Calculated properties

Crystal; Symmetry; Functional; Remark; Result
NS2; Im-3; HSE06+D3(BJ); -; unit cell volume (36 atoms) 732.5 Å³
YCo2P2; I4/mmm; DFT-r2SCAN; -; "unit cell volume 137.3 Å³; number of atoms in the cell 10"
carbon disulfide (CS2); P4_2/mnm; MACE-MPA-0+D3(BJ) (machine-learned potential); doubtful: it relaxed to a cell whose proportions differ from the given one's by over 8%; "unit cell volume 167.2 Å³; number of formula units Z 2; volume per atom 27.87 Å³"
InCuO; Cmme; DFT-PBEsol; -; "unit cell volume 204.3 Å³; number of atoms in the cell 12; volume per atom 17.03 Å³"
defect chalcopyrite mercury gallium selenide; -; DFT-PBE; -; "unit cell volume 379.7 Å³; number of atoms in the cell 14"
Ti4Fe3Hg2; I4/mmm; DFT-r2SCAN; -; "unit cell volume 280.3 Å³; number of atoms in the cell 18"
Ba2Ga3Sn; Fmmm; DFT-r2SCAN; -; "unit cell volume 1460 Å³; number of atoms in the cell 48"
ZnGePAs; I212121; DFT-PBEsol; -; "unit cell volume 337.0 Å³; number of formula units Z 4"
InGaP2; P3m1; BEEF-vdW; -; unit cell volume (4 atoms) 95.41 Å³
GeSi5C5Sn; P3m1; MACE-MPA-0 (machine-learned potential); -; unit cell volume (Z = 1) 152.8 Å³
AcRhPo; F-43m; r²SCAN+rVV10; -; unit cell volume (Z = 4) 342.8 Å³
Ca2Y2S5; C2/m; DFT-PBE; -; unit cell volume (Z = 2) 456.7 Å³